Q: What does r²SCAN give for the (211) facet of yttrium copper oxide (YCu$_{7}$O$_{12}$) in Im-3, No. 204 (outermost layer O, subsurface O)?
A: The γ$_{avg}$ is 1.43 J/m^2 and the isotropic part of the mean tensile surface stress is 0.7 N/m.

Task: estimate the r²SCAN result for the (111) surface of ErAl2 in Fd-3m (ending in half a plane of Er over Al and, on the other side, ending in half a plane of Er over 3 Al).
Answer: γ$_{avg}$ 1.53 J/m^2 and isotropic part of the mean tensile surface stress 1.7 N/m

Q: What does r²SCAN give for a (310)-oriented surface of HfNbO₄ (hafnium niobium oxide) in I4₁md, No. 109 (terminated by 2 O over HfNb and, on the other side, terminated by 2 O over 2 O, HfNb and 2 O)?
A: The γ$_{avg}$ is 1.13 J/m^2 and the isotropic part of the mean tensile surface stress is 1.3 N/m.

Task: estimate the r²SCAN result for the (001) surface of NaPr2IrO6 in P21/c (ending in 2 O over NaIr and, on the other side, ending in PrO over PrO).
Answer: γ$_{avg}$ 1.41 J/m^2 and isotropic part of the mean tensile surface stress 0.3 N/m

Q: What does r²SCAN give for the (10-11) surface of LiDySn in P63mc (ending in half a plane of Li over 2 Sn and LiDy4 and, on the other side, ending in half a plane of Li over Sn)?
A: The γ$_{avg}$ is 1.12 J/m^2 and the isotropic part of the mean tensile surface stress is 0.4 N/m.

Task: estimate the r²SCAN result for the (111) facet of CoBe$_{5}$ intermetallic in F-43m, No. 216 (outermost layer Be, subsurface Be and Co and, on the other side, outermost layer 3 Be, subsurface Co).
Answer: γ$_{avg}$ 2.30 J/m^2 and isotropic part of the mean tensile surface stress -0.1 N/m

Task: estimate the r2SCAN+rVV10 result for the (01-12) surface of Hg5Se4S in R3m (ending in half a plane of Hg over Se, Hg, Se, Hg, Se, Hg and S and, on the other side, ending in half a plane of Hg over Se, Hg and S).
Answer: γ$_{avg}$ 0.46 J/m^2 and isotropic part of the mean tensile surface stress 0.1 N/m

Q: What does r²SCAN give for the (101) facet of IrCoMn$_{2}$Ti$_{2}$Si$_{2}$ in P-4m2, No. 115 (outermost layer 2 Ti, subsurface CoIr and, on the other side, outermost layer 2 Mn, subsurface 2 Si)?
A: The γ$_{avg}$ is 2.96 J/m^2 and the isotropic part of the mean tensile surface stress is 3.1 N/m.